Simulation summary

- Cs$_{4}$InLiSn$_{3}$ (space group P1, no. 1): r2SCAN unit-cell volume 464.1 Å³, number of atoms in the cell 9, volume per atom 51.57 Å³
- Cl$_{4}$LiU (space group I4$_{1}$/a, no. 88): r²SCAN+U unit cell volume (Z = 4) 587.0 Å³, volume per atom 24.46 Å³